AuMnVF$_6$ in #102 / DFT-r2SCAN (remark: another spin order may be lower) / magnetic moment per formula unit 7.00 μB
Co7Al2 in P-3m1 / DFT-PBEsol (remark: another spin order may be lower) / magnetic moment per formula unit 9.64 μB